Calculations on orthorhombic NbO$_{10}$Sb$_2$Ta [#38] with PBEsol yield a conventional cell volume of 473.1 Å³ and a number of formula units Z of 2. With rigid-ion Morse (force field), we obtain for Li2SnO3 [Cmmm] a volume of the unit cell (Z = 2) of 125.4 Å³. Calculations on cubic PtSeSn [#198] with r²SCAN+rVV10 yield a conventional cell volume (Z = 4) of 249.1 Å³ and a volume per atom of 20.76 Å³. With PET-OMat-S (machine-learned potential), we obtain for cubic AsSe [#225] a cell volume of 174.2 Å³, a number of atoms in the cell of 8 and a volume per atom of 21.77 Å³. With PBE, we obtain for rhombohedral RhRu [#166] a cell volume V (hexagonal axes, Z = 3) of 83.69 Å³. Calculations on orthorhombic La$_2$Pt$_8$Si [#38] with r2SCAN yield a conventional cell volume of 412.7 Å³ and a number of formula units Z of 2. With PBEsol, we obtain for hexagonal ClF$_2$Li [#194] a unit-cell volume (8 atoms) of 106.7 Å³. With PBEsol, we obtain for HfZrN [P3m1] a volume of the unit cell (3 atoms) of 46.78 Å³. Calculations on tetragonal CuLi$_2$Ni$_5$ [#139] with PET-OMat-S (machine-learned potential) yield a cell volume V of 174.2 Å³ and a number of formula units Z of 2. Calculations on Cr2Ru5Rh5 [Pmmm] with r2SCAN yield a conventional cell volume of 159.7 Å³ and a number of formula units Z of 1. Calculations on tetragonal FeGa$_2$N$_2$Ni$_5$ [#139] with PBE yield a unit cell volume of 217.5 Å³, a number of formula units Z of 2 and a volume per atom of 10.87 Å³. With r²SCAN+rVV10, we obtain for AgCd2AlTe4 [I-42m] a unit cell volume of 517.9 Å³, a number of formula units Z of 2 and a volume per atom of 32.37 Å³.